DFT results

| Formula | Space group | Case | Method | Result |
|---|---|---|---|---|
| alpha-GeTe | - | interstitial hydrogen atom (H_i) | r²SCAN+rVV10 with HSE06 band edges | (+/−) transition level above the valence band 0.39 eV; (+/−) transition level below the conduction band 0.33 eV |
| MgHgZn2S4 | I-42m | fluorine at the sulfur position (F_S) | r²SCAN with HSE06 band edges | (+/−) transition level above the valence band 1.91 eV; (+/−) transition level below the conduction band 0.77 eV |
| BaMo3O10 | P21/c | interstitial O | r²SCAN with HSE06 band edges | (4+/3+) transition level above the valence band 0.21 eV; (4+/3+) transition level below the conduction band 3.55 eV; (+/0) donor level above the valence band 1.60 eV; (+/0) donor level below the conduction band 2.16 eV; (0/2−) transition level above the valence band 2.86 eV; (0/2−) transition level below the conduction band 0.90 eV |
| YCuSe2 | C2/m | magnesium at the copper position (Mg_Cu) | r²SCAN with HSE06 band edges | (+/0) donor level above the valence band 1.91 eV; (+/0) donor level below the conduction band 0.06 eV |